We ran r²SCAN+rVV10 on RbOsOCl4 in C2/m and found that its electron effective mass along a direction 4° from [10−1] is 3.9 m_0, its electron effective mass along a direction 23° from [101] is 8.2 m_0 and its me*[010] is 28 m_0.
We ran r²SCAN+rVV10 on BaHfS3 in C2/m and found that its effective electron mass at 7° to the ab-plane normal is 0.22 m_0, its me*[010] is 0.36 m_0 and its effective electron mass at 7° to the a direction is 0.68 m_0.
When AlIrBr6 in C2 is calculated with r²SCAN+rVV10, the electron effective mass along a direction 3° from [101] is 1.2 m_0, the me*[010] is 2.6 m_0 and the electron effective mass along a direction 4° from [10−1] is 13 m_0.
We ran r²SCAN+rVV10 on Ra2CuO2Cl in R-3m and found that its me* (∥ ab) is 0.63 m_0 and its me* along c is 0.53 m_0.
When Ba2LaTaO6 in P21/c is calculated with r²SCAN, the me*[010] is 0.53 m_0, the effective electron mass at 3° to the a direction is 0.61 m_0 and the effective electron mass at 3° to the ab-plane normal is 10 m_0.
We ran r²SCAN on Li3Ho2ErSe6 in C2/m and found that its me*[010] is 0.40 m_0, its me* along a is 0.40 m_0 and its effective mass of electrons along the ab-plane normal is 0.55 m_0.
We ran r²SCAN on NaTlTeF6 in P-31c and found that its me* (∥ ab) is 2.4 m_0 and its me* along c is 1.6 m_0.
When NaBa3FeO6 in R-3c is calculated with r²SCAN+U, the me* (∥ ab) is 13 m_0 and the me* along c is 15 m_0.
When Cs2NaMnO4 in P21/m is calculated with r²SCAN+U, the me*[010] is 9.2 m_0, the electron effective mass along a direction 17° from [101] is 12 m_0 and the effective mass of electrons in the [10−1] direction is 31 m_0.
When Na2Ti2As2O in I4/mmm is calculated with r²SCAN, the me* (∥ ab) is 0.63 m_0.
When C19H17NS2 in P-1 is calculated with r²SCAN+rVV10, the electron effective mass along a direction 4° from [110] is 1.3 m_0, the effective electron mass at 7° to the ab-plane normal is 8.4 m_0 and the electron effective mass along a direction 13° from [1−10] is 37 m_0.
We ran r²SCAN+rVV10 on AgHgGaBr4 in I-4 and found that its me* (∥ ab) is 3.2 m_0 and its me* along c is 0.87 m_0.
We ran r²SCAN+rVV10 on C24H28N4O14 in P1 and found that its me* along a is 2.3 m_0.
We ran r²SCAN+rVV10 on C13H10N4O in P-1 and found that its electron effective mass along a direction 16° from [11−1] is 1.2 m_0, its electron effective mass along a direction 15° from [111] is 4.6 m_0 and its electron effective mass along a direction 17° from [1−10] is 7.5 m_0.
We ran r²SCAN+U on ZnFeP2O7 in P21/c and found that its electron effective mass at 6° from the normal to the bc plane is 5.1 m_0, its me*[010] is 7.0 m_0 and its me* (6° from [001]) is 7.3 m_0.
We ran r²SCAN+U on Sr3BiMnO6 in P21/c and found that its effective electron mass at 4° to the ab-plane normal is 0.39 m_0 and its effective electron mass at 4° to the a direction is 0.40 m_0.
When K3YSi2O7 in P63/mmc is calculated with r²SCAN, the me* (∥ ab) is 0.65 m_0 and the me* along c is 0.57 m_0.
When AmSi2O2N2 in P1 is calculated with r²SCAN, the effective electron mass at 2° to the ab-plane normal is 0.44 m_0, the effective electron mass at 8° to the a direction is 0.63 m_0 and the conduction-band effective mass 8° off the ac-plane normal is 0.78 m_0.